compound; space group; system; method; calculated energy band gap [eV]; experiment
tetragonal AlScIn₂N₄; #119; -; LDA; 0.62; -
trigonal Na₂NiC₂; #164; -; HSE06; 0.45; -
beta-trisilicon tetranitride; -; at 1.5 GPa; PW91; 4.12; Si3N4 (amorphous) at ambient pressure: band gap 5.0 eV (approximate value)
tetragonal Ba₂TiSnO₆; #99; -; HSE06; 4.10; -
orthorhombic SrCa₂SnS₄; #31; start: r²SCAN; GW (G0W0@r2SCAN); 1.39; -
Ba2MnTeO6; Fm-3m; -; r2SCAN+U+rVV10; 1.49; -
trigonal Pb₂ZnTe₃; #164; -; HSE06; 0.00; -
monoclinic Ca₄Zr₃Sb₂F₃₀; #12; -; PBE0; 7.90; -